Calculated properties

Within DFT (PBEsol), BeZn5O6 [P31m, No. 157] is found to have a vL (polycrystal) of 6.317 km s⁻¹, a polycrystalline shear wave velocity of 3.024 km s⁻¹ and a Debye temperature from elastic constants of 458.4 K.